Computed values

1. LuCoC$_2$ (P4/nmm): r2SCAN meta-GGA volume of the conventional unit cell (Z = 2) 85.30 Å³
2. Ga2AlP2N (P3m1): r2SCAN+D3(BJ) volume of the conventional unit cell 102.7 Å³, number of atoms in the cell 6